Calculated properties

r2SCAN+U predicts that O3-lithium chromite (temperature: 300) has a relative weight of four-phonon processes in the scattering of heat-conducting phonons at 300 K (r2SCAN+U Boltzmann transport) of 21.1 % and a phonon mean free path at 50% cumulative lattice thermal conductivity at 300 K (BTE, r2SCAN+U) of 17.2 nm.

r2SCAN+U predicts that Co3Mn7O11 (P2_1) (temperature: 300) has a relative weight of four-phonon processes in the scattering of heat-conducting phonons at 300 K (r2SCAN+U Boltzmann transport) of 18.5 % and a phonon mean free path at 50% cumulative lattice thermal conductivity at 300 K (BTE, r2SCAN+U) of 10.1 nm.